Calculated properties

Calculations on AgAlTe2 (I-42d) with HSE06 yield a total spin moment of 0.00 μB per formula unit. With r2SCAN+rVV10, we obtain for PrLuSe3 (Cmcm) (remark: 4f moments left out) a total spin moment of 0.00 μB per formula unit. With PBE, we obtain for UWC2 (Pnma) a total spin moment of 0.00 μB per formula unit. Calculations on Li2SnN2 (P-3m1) with HSE06 yield a total spin moment of 0.00 μB per formula unit. With r2SCAN+rVV10, we obtain for BaPdSb2 (P4/nmm) a total spin moment of 0.00 μB per formula unit. With PBE, we obtain for DyRu3B2 (P6/mmm) (remark: 4f moments left out) a total spin moment of 0.00 μB per formula unit. With r2SCAN+U+rVV10, we obtain for Ga2VCl8 (C2/c) a total spin moment of 0.00 μB per formula unit. With PBE+U, we obtain for FeTaO4 (I41md) a total spin moment of 0.00 μB per formula unit. With r2SCAN, we obtain for HoAl (Cmcm) (remark: 4f moments left out; the magnetic order is undecided) a total spin moment of 0.00 μB per formula unit. With r2SCAN+rVV10, we obtain for LaAuS (P63/mmc) a total spin moment of 0.00 μB per formula unit. Calculations on Lu2Ir5InB2 (P4/mbm) with PBEsol yield a total spin moment of 0.00 μB per formula unit. Calculations on NbBeB (P63/mmc) with PBE yield a total spin moment of 0.00 μB per formula unit.